First-principles data

compound, space group, theory, result
monoclinic PbZnSeTe, Cc, PET-OMAD-S (machine-learned potential), cell volume V 451.7 Å³; number of formula units Z 4
orthorhombic LMP, Pnma, revPBE, unit cell volume (Z = 4) 320.6 Å³
MgGaAl, I4mm, PET-MAD-S 1.6 (machine-learned potential), cell volume V (Z = 2) 107.8 Å³
monoclinic CaLaCrTiO6, Cm, r²SCAN, volume of the unit cell 229.4 Å³; number of formula units Z 2